Computed values

Nb(S₂)(P₂S₆) (Cmce) by r2SCAN+rVV10 → nearest neighbours (P–S) 1.99 Å, nearest neighbours (S–S) 2.02 Å, nearest neighbours (Nb–S) 2.50 Å
TlSrCdBr5 (C2/c) by r2SCAN+rVV10 → volume 36.5 Å³ per atom
Co₅RhPt₂ (I4mm) by DFT (r2SCAN) → magnetic moment 1.49 μB per atom
α-aluminium oxide (R-3c), defect pair of a C substitutional on Al and a C substitutional on Al by hybrid DFT (HSE06) (remark: the host may rearrange around C_Al–C_Al(0); C_Al–C_Al(0) may not be converged) → transition level above valence band (+2/0) 2.81 eV, transition level below conduction band (+2/0) 5.30 eV, transition level above valence band (0/-2) 5.39 eV, transition level below conduction band (0/-2) 2.72 eV
Au₄SnP₁₀ (R3m) by HSE06 with spin–orbit coupling → undoped Seebeck coefficient with scattering by density of states (300 K) -23 μV/K, undoped Seebeck coefficient with scattering by density of states (600 K) -45 μV/K, undoped Seebeck coefficient with scattering by density of states (900 K) -50 μV/K
AgCd₂GaS₄ (Pmn2₁) by DFT (r2SCAN) → strongest Raman line 234 cm-1, strongest Raman line percent of area 19, strongest Raman line efficiency 330 ×10⁻⁹ per cm per sr, total Raman efficiency 1800 ×10⁻⁹ per cm per sr, mean electronic permittivity 5.71
Zr3AuC (Cmcm), neutral H interstitial, 30-atom cell, from the pure elements by PET-MAD-S 1.6 (machine-learned potential) → formation energy -0.61 eV
rubidium hexafluorotungstate(V) (R-3) by r2SCAN+rVV10 (remark: doubtful: the cells may be in different spin or electronic states, so their differences needn't come from the stated change) → formation energy -2.93 eV per atom; vs expt.: RbWF6 (phase not stated): formation enthalpy -2236 kJ/mol, or -2.897 eV/atom (single crystal)
SrCa₂InO (P4/mmm) by r2SCAN+rVV10 → mean interband ε2 from 800 to 2500 nm 3.5
Nd2Ti2O5S2 (I4/mmm), Fe on Ti's site by r2SCAN with HSE06 band edges (remark: further charges may be stable) → zero phonon line (hole capture at charge -2) 1.50 eV, relaxation energy (hole capture at charge -2) 0.45 eV, mean phonon energy (hole capture at charge -2) 82 meV, lower bound on the Huang Rhys factor (hole capture at charge -2) 5.5, classical barrier to nonradiative capture (hole capture at charge -2) 0.62 eV, emission peak if radiative (hole capture at charge -2) 1.06 eV
Ti₃V₂Ge₃ (P6₃/mcm), (11-22) facet by DFT (r2SCAN) → work function 4.17 eV
TaVO4 (C2/m) by r2SCAN+U and HSE06 → highest polar longitudinal frequency 993 cm-1
Al₂Hf₃N₅ (R3m) by DFT (r2SCAN) → formation energy -1.67 eV per atom
LiV₂N₃ (C2/m) by DFT (r2SCAN) → density 5.02 g/cm³, energy above competing phases 6 meV/atom, cohesive energy 5.35 eV/atom, states at Fermi level 0.41 per eV per atom
Rb₃Tb₂YO₆ (C2/m) by r2SCAN shifted to the HSE06 gap (remark: 4f levels left out) → onset of direct absorption at 1 per μm 5.23 eV, calculated onset above band gap 0.15 eV, onset of direct absorption at 10 per μm 5.55 eV, direct absorption at 589 nm 0.00 per μm, efficiency of an ideal solar cell 0.5 μm thick by direct absorption 0.0 %
RbTl₄Cl₅ (Immm) by r2SCAN+rVV10 → distance to the next valence band 0.23 eV
TaCu (P4/mmm) by PET-OMat-S (machine-learned potential) → volume 15.1 Å³ per atom
Ba₃Te₄O₁₁ (P-1), holes by r2SCAN with spin–orbit coupling (remark: The holes are so heavy that they may hop rather than move in bands, which the calculation assumes) → Seebeck coefficient at 900 K (doping 1e+18 per cm³) 770 μV/K, Seebeck coefficient at 900 K (doping 1e+19 per cm³) 572 μV/K, Seebeck coefficient at 900 K (doping 1e+20 per cm³) 373 μV/K, Seebeck coefficient at 900 K (doping 1e+21 per cm³) 168 μV/K
Ba₆Si₂O (P2₁/c) by DFT (r2SCAN) → r2SCAN gap without the coupling 0.15 eV
Ba₂AgF₈ (Immm), (112) facet, F termination above Ba by DFT (r2SCAN) → outer atoms move out from slab middle (F) 0.23 Å
Zr₂NiCu₃Al₂ (P3m1) by DFT (r2SCAN) → volume 15.1 Å³ per atom
YCu₂F₈ (I422) by DFT (r2SCAN) → interband ε2 (0.5 eV) 0.06, interband ε2 (0.75 eV) 0.00, interband ε2 (1 eV) 0.01, interband ε2 (1.25 eV) 0.20, interband ε2 (1.5 eV) 0.52, interband ε2 (2 eV) 0.11
Rb₄PbU₃S₁₂ (Im-3m) by hybrid DFT (HSE06) → calculated band gap 1.28 eV
Ge₂MoF₈ (P-1) by r2SCAN+U+rVV10 → energy above hull 106 meV/atom, density 4.19 g/cm³